DFT results

cubic IrAs₃(100) deposited on cubic SrTiO₃(100) was studied in r2SCAN+rVV10, where its ideal work of separation (W_sep) equals 0.784 J/m², its minimum distance across the interface d_min equals 1.85 Å and its interface dipole Δ equals 3.61 eV.

triclinic CaCoP₂O₇ (P1̄) was studied in r2SCAN+U, where its energy above hull (E_hull) equals 5 meV atom⁻¹ and its density equals 3.60 g/cm^3.

Within r2SCAN+rVV10, monoclinic La₂SiO₅(101̄) deposited on tetragonal ZnP₂(001) is found to have an ideal work of separation (W_sep) of 0.76 J/m², a minimum distance across the interface d_min of 2.02 Å and an interface dipole Δ of -1.04 eV.

tetragonal LiBiOSe (P4/nmm) was studied in TASK, where its computed minimum vertical band gap equals 2.461 eV.